Within r²SCAN, CrMn2Ni (P4/mmm, no. 123) is found to have an E_above_hull of 0.0 meV atom⁻¹, a cohesive energy per atom of 3.80 eV atom⁻¹, a N(E_F) of 0.49 per eV per atom, an unrenormalised electronic heat capacity coefficient of 4.56 mJ/(mol K²) and a density of 7.00 g/cc.

Within PBEsol+DMFT, V2Fe3Ni4 (C2/m) is found to have a Sommerfeld constant of 73.809 mJ/(mol K²).

CIn2OSc6 (Fm-3m, no. 225) was studied in r²SCAN, where its E_above_hull equals 0.0 meV atom⁻¹, its cohesive energy per atom equals 5.19 eV atom⁻¹, its N(E_F) equals 0.48 per eV per atom, its unrenormalised electronic heat capacity coefficient equals 11.4 mJ/(mol K²) and its density equals 4.85 g/cc.

Within r2SCAN, harmonic, As4Ga4SZn (R3m, no. 160) is found to have a r2SCAN first phonon gap ω_top/ω_bottom (no gap = 1) of 1.11, a zero-point vibrational energy (ZPVE) from the r2SCAN meta-GGA of 34.5 meV atom⁻¹ and an entropy of lattice vibrations at 298 K at the r2SCAN level of 321 J/(mol K).

K2PdF4 (C2/m) was studied in r²SCAN, where its S_vib at 50 K equals 23.8 J/(mol K), its S_vib at 100 K equals 72.1 J/(mol K), its S_vib at 200 K equals 154.0 J/(mol K), its S_vib at 298 K equals 212.8 J/(mol K), its S_vib at 600 K equals 326.9 J/(mol K) and its S_vib at 1000 K equals 413.7 J/(mol K).

Al2Sb4Sr3 (C2/m, no. 12) was studied in r2SCAN+rVV10, where its E_above_hull equals 51 meV atom⁻¹, its cohesive energy per atom equals 3.57 eV atom⁻¹, its N(E_F) equals 0.03 per eV per atom, its unrenormalised electronic heat capacity coefficient equals 0.72 mJ/(mol K²), its density equals 4.73 g/cc and its heat of formation with spin-orbit effects included equals -0.842 eV atom⁻¹.

Within r²SCAN, Co3Fe2Ni4 (C2/m, no. 12) is found to have an E_above_hull of 68 meV atom⁻¹, a cohesive energy per atom of 4.73 eV atom⁻¹, a N(E_F) of 0.60 per eV per atom, an unrenormalised electronic heat capacity coefficient of 12.78 mJ/(mol K²) and a density of 8.84 g/cc.

inverse spinel copper(II) ferrite (CuFe2O4) (Imma, no. 74) was studied in r2SCAN+U, where its constant-volume heat capacity at 50 K equals 14.7 J/(mol K), its constant-volume heat capacity at 100 K equals 51.1 J/(mol K), its constant-volume heat capacity at 200 K equals 107.1 J/(mol K), its constant-volume heat capacity at 298 K equals 135.8 J/(mol K), its constant-volume heat capacity at 600 K equals 163.1 J/(mol K) and its constant-volume heat capacity at 1000 K equals 170.1 J/(mol K). Experiment gives CuFe2O4 (phase not stated) a heat capacity of 148.3 J/(mol K) (ceramic, 295.91 K).

Within r²SCAN, Mg2GaTaN4 (Pmn21) is found to have a constant-volume heat capacity at 50 K of 16.0 J/(mol K), a constant-volume heat capacity at 100 K of 49.6 J/(mol K), a constant-volume heat capacity at 200 K of 106.4 J/(mol K), a constant-volume heat capacity at 298 K of 141.6 J/(mol K), a constant-volume heat capacity at 600 K of 180.8 J/(mol K) and a constant-volume heat capacity at 1000 K of 192.8 J/(mol K).

Within PBEsol+DMFT, Cu4Ti3 (I4/mmm, no. 139) is found to have a Sommerfeld constant of 16.135 mJ/(mol K²).

A film, in (001) orientation, of CoPt (about 7 Å thick, with Pd for the outermost Pt) was studied in PBEsol+DMFT, where its Sommerfeld constant equals 64.48 mJ/(mol K²).

Within r2SCAN+rVV10, Na3Pu3Se8Sn (R-3m, no. 166) is found to have an E_above_hull of 25 meV atom⁻¹, a cohesive energy per atom of 4.11 eV atom⁻¹, a N(E_F) of 0.43 per eV per atom, an unrenormalised electronic heat capacity coefficient of 15.0 mJ/(mol K²), a density of 6.27 g/cc and a heat of formation with spin-orbit effects included of -1.463 eV atom⁻¹.

KPZn (P6_3/mmc, no. 194) was studied in r²SCAN, where its constant-volume heat capacity at 50 K equals 23.7 J/(mol K), its constant-volume heat capacity at 100 K equals 47.7 J/(mol K), its constant-volume heat capacity at 200 K equals 64.5 J/(mol K), its constant-volume heat capacity at 298 K equals 69.6 J/(mol K), its constant-volume heat capacity at 600 K equals 73.5 J/(mol K) and its constant-volume heat capacity at 1000 K equals 74.4 J/(mol K).

Within r²SCAN, Mn2NbTi3 (P4/mmm, no. 123) is found to have an E_above_hull of 36 meV atom⁻¹, a cohesive energy per atom of 4.54 eV atom⁻¹, a N(E_F) of 0.89 per eV per atom, an unrenormalised electronic heat capacity coefficient of 12.66 mJ/(mol K²) and a density of 6.48 g/cc.

BaCoMnP2 (I-4m2, no. 119) was studied in r²SCAN, where its E_above_hull equals 68 meV atom⁻¹, its cohesive energy per atom equals 4.24 eV atom⁻¹, its N(E_F) equals 0.38 per eV per atom, its unrenormalised electronic heat capacity coefficient equals 4.40 mJ/(mol K²) and its density equals 5.40 g/cc.

Within r²SCAN, Hf3N2Sc (P-3m1, no. 164) is found to have an E_above_hull of 100 meV atom⁻¹, a cohesive energy per atom of 6.79 eV atom⁻¹, a N(E_F) of 0.79 per eV per atom, an unrenormalised electronic heat capacity coefficient of 11.10 mJ/(mol K²), a density of 10.79 g/cc and a heat of formation with spin-orbit effects included of -1.344 eV atom⁻¹.